Calculated properties

We ran r2SCAN with spin–orbit coupling on holes in orthorhombic CuYS2 in P2_12_12_1 (remark: The undoped crystal's own electrons and holes change the coefficient by 10 μV/K or more up to 10¹⁸ per cm³ at 900 K, and the second set's often at heavier doping and lower temperature too. Those values hang on the gap, and on giving electrons and holes the same relaxation time. r2SCAN usually makes a gap too narrow. HSE06 gives these bands a gap of 2.10 eV) and found that its maximum PF/τ at room temperature is 13 ×10¹⁰ W/(m K² s), its maximum PF/τ at 600 K is 25 ×10¹⁰ W/(m K² s) and its maximum PF/τ at 900 K is 29 ×10¹⁰ W/(m K² s).
We ran HSE06 with spin–orbit coupling on conduction electrons in MgSr2Ge2O7 melilite and found that its maximum PF/τ at room temperature is 2.7 ×10¹⁰ W/(m K² s), its maximum PF/τ at 600 K is 7.4 ×10¹⁰ W/(m K² s) and its maximum PF/τ at 900 K is 14 ×10¹⁰ W/(m K² s).
We ran HSE06 with spin–orbit coupling on holes in hexagonal PdLuAs in P-62m and found that its maximum PF/τ at room temperature is 4.4 ×10¹⁰ W/(m K² s), its maximum PF/τ at 600 K is 11 ×10¹⁰ W/(m K² s) and its maximum PF/τ at 900 K is 16 ×10¹⁰ W/(m K² s).
When holes in monoclinic ZrHf2Mg3N6 in C2/m is calculated with r2SCAN with spin–orbit coupling, the maximum PF/τ at room temperature is 18 ×10¹⁰ W/(m K² s), the maximum PF/τ at 600 K is 48 ×10¹⁰ W/(m K² s) and the maximum PF/τ at 900 K is 80 ×10¹⁰ W/(m K² s).
We ran HSE06 with spin–orbit coupling on conduction electrons in orthorhombic SnO in Pmn2_1 and found that its maximum PF/τ at room temperature is 9.1 ×10¹⁰ W/(m K² s), its maximum PF/τ at 600 K is 31 ×10¹⁰ W/(m K² s) and its maximum PF/τ at 900 K is 60 ×10¹⁰ W/(m K² s).
We ran HSE06 with spin–orbit coupling on holes in orthorhombic ZnY2S4 in Pnma and found that its maximum PF/τ at room temperature is 6.6 ×10¹⁰ W/(m K² s), its maximum PF/τ at 600 K is 17 ×10¹⁰ W/(m K² s) and its maximum PF/τ at 900 K is 24 ×10¹⁰ W/(m K² s).
We ran HSE06 with spin–orbit coupling on conduction electrons in kesterite ZnAg2GeSe4 and found that its maximum PF/τ at room temperature is 1.4 ×10¹⁰ W/(m K² s), its maximum PF/τ at 600 K is 3.7 ×10¹⁰ W/(m K² s) and its maximum PF/τ at 900 K is 7.2 ×10¹⁰ W/(m K² s).
We ran r2SCAN with spin–orbit coupling on conduction electrons in monoclinic PbSe3 in P2_1/m (remark: The undoped crystal's own electrons and holes change the coefficient by 10 μV/K or more up to 10¹⁸ per cm³ at 300 K, up to 10¹⁹ at 600 K and up to 10²⁰ at 900 K, and the second set's often at heavier doping and lower temperature too. Those values, of which some even have their sign reversed, hang on the gap, and on giving electrons and holes the same relaxation time. r2SCAN usually makes a gap too narrow. HSE06 gives these bands a gap of 0.39 eV) and found that its maximum PF/τ at 600 K is 22 ×10¹⁰ W/(m K² s) and its maximum PF/τ at 900 K is 37 ×10¹⁰ W/(m K² s).